Simulation summary

1. Cs2AgBiCl6 double perovskite (Fm-3m): SCAN cell volume (Z = 4) 1246 Å³
2. Cu3Si (Pm-3m): LDA volume of the conventional unit cell 44.66 Å³, number of atoms in the cell 4
3. α-GaN: PBEsol conventional cell volume 45.44 Å³, number of atoms in the cell 4
4. AlPt (R-3m): MACE-MPA-0 (machine-learned potential) volume of the unit cell (hexagonal axes, Z = 3) 90.17 Å³, volume per atom 15.03 Å³
5. ZrMo3 (Fm-3m): PBEsol conventional cell volume 262.8 Å³, number of atoms in the cell 16
6. MoNiB2 (Pnma): r2SCAN unit cell volume 147.8 Å³, number of formula units Z 4
7. CdI2-type Te2Zr: r²SCAN+D3(BJ) cell volume V (3 atoms) 92.20 Å³
8. Gd2MnN3 (Immm): r2SCAN unit cell volume (12 atoms) 159.5 Å³, volume per atom 13.29 Å³